Simulation summary

compound, space group, functional, remark, result
NbBi2O6, "Pbca, No. 61", r²SCAN, -, cell volume V 491.8 Å³; number of formula units Z 4
SrCaFe2O6, "Cm, No. 8", r²SCAN, -, conventional cell volume 436.4 Å³; number of formula units Z 4; volume per atom 10.91 Å³
MnCoNi6, "P4/mmm, No. 123", PET-OMat-S (machine-learned potential), -, cell volume 88.58 Å³; number of formula units Z 1
Sc2Co, "I4/mcm, No. 140", rVV10, -, unit cell volume 223.4 Å³; number of formula units Z 4
HfNi4Pt, "F-43m, No. 216", SevenNet-l3i5 (machine-learned potential), -, unit cell volume 307.3 Å³; number of atoms in the cell 24
K2Li(NH2)3, "P42/m, No. 84", r²SCAN, -, cell volume V 546.2 Å³; number of formula units Z 4
Hg3ZrTe2Br6, "C2/c, No. 15", r2SCAN+rVV10, -, unit-cell volume 1535 Å³; number of formula units Z 4
C6H17PN2O5, P-1, rVV10, doubtful: the cell isn't fully relaxed, unit cell volume (Z = 2) 490.2 Å³